Calculated properties

* RbH2I3O9 [P1], interstitial H (H_i): hybrid DFT (HSE06) charge-state transition level (-1/+1) referenced to the VBM 2.72 eV, charge-state transition level (-1/+1) under the CBM 2.12 eV
* Ni2FeRhO6 [R3], at T = 300 K: r²SCAN+U lattice thermal conductivity 13 W m-1 K-1, phonon thermal conductivity of the isotopically pure crystal 13 W m-1 K-1, κ_lat (grain size 100 nm) 7.9 W m-1 K-1, thermal diffusivity of the lattice 4.2 mm²/s, constant-volume volumetric heat capacity ρc_v 3.21 MJ/(m³ K), heat-capacity-weighted mean anharmonic linewidth relative to frequency (%) 1.4
* Ti6Co2N [P21/c]: DFT (r2SCAN) interband ε2 at 0.5 eV 66, interband ε2 at 0.75 eV 48, interband ε2 at 1 eV 36, interband ε2 at 1.25 eV 32, interband ε2 at 1.5 eV 29, interband ε2 at 2 eV 24
* Tl2FeCl2F2 [C2/m]: r²SCAN+U+rVV10 monolayer electron affinity 2.28 eV, monolayer thickness t (top to bottom atomic plane) 3.87 Å, bulk interlayer spacing 6.54 Å, d_min (interlayer, atom to atom) 3.48 Å
* TaNiP2 [Pnma], (001) surface, no spin: DFT (r2SCAN) surface energy 1.52 J m⁻²
* Pb2ZnTeO6 [C2/m]: hybrid DFT (HSE06) calculated energy band gap 2.83 eV
* KMnPuS3 [Cmcm]: r²SCAN+rVV10 me* along c 5.5 mₑ, effective mass of electrons along the crystallographic a axis 8.1 mₑ
* CuZn2AlTe4 [I-42m]: r²SCAN+rVV10 average vibrational frequency of the copper atoms 125 cm⁻¹, average vibrational frequency of the zinc atoms 140 cm⁻¹, average vibrational frequency of the aluminum atoms 284 cm⁻¹, average vibrational frequency of the tellurium atoms 117 cm⁻¹